DFT results

NbVO₄ (P2₁/c, No. 14)
functional: r²SCAN+U and HSE06
highest polar longitudinal frequency: 833 cm-1

ScRh₂Zn (Fm3̄m, No. 225)
functional: r²SCAN
nearest neighbours (Rh–Zn): 2.68 Å
nearest neighbours (Sc–Rh): 2.68 Å

ScNi5B2 (Immm)
functional: r²SCAN
absorption of a small sphere in water (400 to 700 nm): 16 μm²/μm³
absorption of a small sphere in water (700 to 1350 nm): 3.7 μm²/μm³

MgTiNiZn (F-43m)
functional: r²SCAN
mean Bader charge (Mg): 1.57 e
mean Bader charge (Ti): 1.21 e
mean Bader charge (Ni): -1.65 e
mean Bader charge (Zn): -1.12 e

GaP₀.₆₂₅As₀.₃₇₅/In₀.₁₂₅Al₀.₈₇₅As₀.₈₇₅P₀.₁₂₅ heterostructure, pseudomorphic on GaAs₀.₇₅P₀.₂₅(001)
functional: HSE06 + SOC
electron barrier from the first layer into the second: -0.257 eV
hole barrier from the first layer into the second: 0.232 eV
calculated first layer's gap: 1.836 eV
calculated second layer's gap: 1.811 eV

La₂H₄Se (R3̄m, No. 166)
functional: HSE
calculated band gap: 2.87 eV

Na3Fe(SO4)3 (R-3)
functional: r²SCAN+U
elastic constant (C15): 3.1 GPa

Pd₅B₂/AlGaAs₂(001) Schottky junction
functional: r²SCAN with HSE06 band edges
remark: this method failed its lab check
electron barrier: 1.02 eV
hole barrier: 0.72 eV

Zn₃BeSe₄ (I4̄2m, No. 121)
functional: r²SCAN
powder d: 13.0 pm/V
largest d with pump and harmonic polarised alike: 17.8 pm/V
Miller ratio: 0.094 pm/V

Ba₂Cd₆BiSb (Amm2, No. 38)
functional: HISS
volume: 29.8 Å³/atom

SrBi₂Ta₂O₉(100) [Cmc2₁] on top of Ge(100) [Fd3̄m]
functional: r²SCAN+rVV10 with HSE06 band edges
valence offset (film less substrate): -3.25 eV
conduction offset (film less substrate): -0.19 eV

monoclinic HfO2 (P21/c), F on O's site next to S on O's site
functional: HSE
remark: F_O–S_O(+7) is lower with its parts further apart; F_O–S_O(+7) may not be converged; F_O–S_O(+5) may not be converged; a level of F_O–S_O may be missing
transition level above valence band (+7/+5): 0.77 eV
transition level below conduction band (+7/+5): 4.92 eV

Li₅BaYCdBi₂Sb₂ (P3m1, No. 156), temperature: 600, bands: hse06, carriers: electrons, doping: 19
functional: strained cells' levels (r²SCAN, without spin-orbit coupling)
electrons' deformation potential: 2.5 eV

BiCo₄O₈ (C2/m, No. 12)
functional: r²SCAN+U
effective density of valence states at 300 K: 2.2e+19 per cm³
distance to the next valence band of its spin: 0.29 eV
distance to the valence top of the other spin: 0.01 eV

EuMgZn (P6̄2m, No. 189)
functional: r²SCAN
magnetisation: 1.20 T
spin polarisation at Fermi level: 26 %

ilmenite CdSnO3 (R-3), electrons
functional: r²SCAN + SOC
highest power factor over relaxation time (300 K): 1.9 ×10¹⁰ W/(m K² s)
highest power factor over relaxation time (600 K): 5.2 ×10¹⁰ W/(m K² s)
highest power factor over relaxation time (900 K): 9.3 ×10¹⁰ W/(m K² s)

SrN₂Br₂ (C2/m, No. 12)
functional: r²SCAN+rVV10
electron mass within layers: 1.5 m_e
electron density of states mass: 2.5 m_e
effective density of conduction states at 300 K: 9.7e+19 per cm³
distance to the next conduction band: 0.26 eV
hole mass: 6.7 m_e
hole mass within layers: 4.8 m_e

V₂CSb (P6₃/mmc, No. 194)
functional: r²SCAN
unscreened plasma energy of free electrons: 3.50 eV
least unscreened plasma energy over polarisations: 3.16 eV
lowest plasmon: 17.92 eV
plasmonic quality −ε1/ε2 at 633 nm: 0.24
sunlight absorbed by an opaque piece: 40 %
daylight through a 10 nm film: 28 %

tritin octafluoride (P2₁/c, No. 14)
functional: r²SCAN and r²SCAN+rVV10
electronic permittivity: 2.96
ionic permittivity: 12.3
refractive index: 1.72
birefringence: 0.075
reflectance below the gap: 0.070
electronic polarisability: 15.5 Å³ per formula unit

Ba₂BiCmO₆ (P2₁/c, No. 14), T = 300 K
functional: r²SCAN
lattice thermal conductivity: 1.6 W/(m K)
isotopically pure lattice thermal conductivity: 1.6 W/(m K)
lattice thermal conductivity in 100 nm grains: 1.4 W/(m K)
lattice thermal diffusivity: 0.72 mm²/s
isochoric heat capacity: 2.17 MJ/(m³ K)
heat capacity weighted anharmonic linewidth percent of frequency: 4.4

Cs3Sb2I9 (P-3m1)
functional: HSE
calculated least direct gap: 2.00 eV

CaTi₂O₅ (C2, No. 5), conduction electrons
functional: HSE06 + SOC
highest power factor over relaxation time (300 K): 5.4 ×10¹⁰ W/(m K² s)
highest power factor over relaxation time (600 K): 14 ×10¹⁰ W/(m K² s)
highest power factor over relaxation time (900 K): 22 ×10¹⁰ W/(m K² s)

SrCaMgPAs (Cmc21), at 1 GPa
functional: DD-PBE0
calculated band gap: 1.83 eV

HfSe₅ (Cmcm, No. 63)
functional: HSE
remark: without spin-orbit coupling
calculated band gap: 0.00 eV